Calculated properties

NbTe3 (Cmcm) was studied in r²SCAN, where its unit cell volume equals 445.4 Å³ and its number of formula units Z equals 4.
Within PBE, AcSbTe (Pnma) is found to have a unit cell volume of 414.6 Å³ and a number of atoms in the cell of 12.
NaSrP (P-62m) was studied in r²SCAN, where its unit cell volume (9 atoms) equals 227.5 Å³.
ordered In0.75Ga0.25Sb (P-43m) was studied in PBEsol, where its unit cell volume equals 264.6 Å³ and its number of atoms in the cell equals 8.
Within rev-vdW-DF2, Zr4Se3Te5 (Pm) is found to have a unit cell volume of 343.0 Å³ and a number of formula units Z of 1.
Within r2SCAN+D3(BJ), 2H epsilon-gallium(II) selenide is found to have a unit cell volume (8 atoms) of 195.8 Å³.
Li2MgAg3 (P-3m1) was studied in PBE, where its unit cell volume (6 atoms) equals 101.8 Å³ and its volume per atom equals 16.96 Å³.
Within r²SCAN, DyRh2Bi (Fm-3m) is found to have a unit cell volume of 304.0 Å³, a number of formula units Z of 4 and a volume per atom of 19.00 Å³.
HfNiGeSi (P4/nmm) was studied in MACE-MPA-0 (machine-learned potential), where its unit cell volume equals 124.4 Å³ and its number of formula units Z equals 2.
Within PBE, HfMoN2 (P-6) is found to have a unit cell volume (Z = 3) of 140.7 Å³.
CO2 (carbon dioxide) (Pbcn) was studied in HSE06+D3 (remark: doubtful: two programs disagree under rVV10), where its unit cell volume (12 atoms) equals 185.5 Å³.
Within HSE06, KScO2 (P6_3/mmc) is found to have a unit cell volume (8 atoms) of 109.1 Å³.
MnPb2 (I4/mcm) was studied in PBEsol (remark: not the ground state), where its unit cell volume equals 268.6 Å³ and its number of formula units Z equals 4.
Lu2PdSi3 (P63/mmc) was studied in r²SCAN, where its unit cell volume equals 434.4 Å³ and its number of formula units Z equals 4.
Cu5InF8 (R-3m) was studied in SevenNet-l3i5 (machine-learned potential), where its unit cell volume (hexagonal axes, Z = 3) equals 567.4 Å³.
Cs2AuCuTeSe (P1) was studied in PBEsol (remark: doubtful: it relaxed to a cell whose proportions differ from the given one's by over 8%), where its unit cell volume (Z = 1) equals 236.5 Å³.
CaAg3Si2 (P6/mmm) was studied in PET-OMat-S (machine-learned potential), where its unit cell volume (Z = 1) equals 119.0 Å³.
Nb3Ir4Zn (P4/mmm) was studied in PET-OMat-S (machine-learned potential), where its unit cell volume (Z = 1) equals 125.7 Å³ and its volume per atom equals 15.71 Å³.
CaPd2ZrSn2 (R3m) was studied in PBE, where its unit cell volume (hexagonal axes, Z = 3) equals 425.0 Å³.
Tl3TeBr (C2/m) was studied in SevenNet-l3i5 (machine-learned potential), where its unit cell volume (Z = 4) equals 775.0 Å³.
AgTeS (P1) was studied in PET-OMat-S (machine-learned potential), where its unit cell volume equals 329.3 Å³, its number of atoms in the cell equals 12 and its volume per atom equals 27.44 Å³.
ZrFe6Ge6 (Immm) was studied in r²SCAN, where its unit cell volume (Z = 2) equals 361.7 Å³.
Within r²SCAN, Ba2B10O17 (P-1) is found to have a unit cell volume of 625.8 Å³ and a number of formula units Z of 2.
Within r²SCAN, L12 Co3Pt is found to have a unit cell volume (4 atoms) of 48.96 Å³.
Within r²SCAN, fcc titanium is found to have a unit cell volume of 69.44 Å³ and a number of atoms in the cell of 4.
Within r²SCAN, Pb2MgWO6 (Fm-3m) is found to have a unit cell volume of 506.4 Å³ and a number of formula units Z of 4.
Ga9As8N (P1) was studied in r2SCAN+rVV10, where its unit cell volume (54 atoms) equals 1130 Å³ and its volume per atom equals 20.93 Å³.
TaAgCu2 (I4/mmm) was studied in SevenNet-0 (machine-learned potential), where its unit cell volume equals 115.6 Å³ and its number of atoms in the cell equals 8.
MgScZn4 (Pmmm) was studied in HSE06, where its unit cell volume (6 atoms) equals 104.6 Å³ and its volume per atom equals 17.43 Å³.
rock-salt thorium(IV) carbide (Fm-3m) was studied in PBEsol, where its unit cell volume equals 148.4 Å³ and its number of atoms in the cell equals 8.
LaLuGa2O6 (I-42m) was studied in r²SCAN, where its unit cell volume (20 atoms) equals 224.1 Å³.
VRu3 (P63/mmc) was studied in PBEsol, where its unit cell volume equals 105.9 Å³ and its number of atoms in the cell equals 8.